DFT results

Within PBEsol, Ti<sub>4</sub>CN<sub>3</sub> (#12) (+1.2% biaxial strain in the (001) plane) is found to have a longest distance from N to its first shell of neighbours of 2.153 Å and a strain normal to the (001) plane of -0.610 %.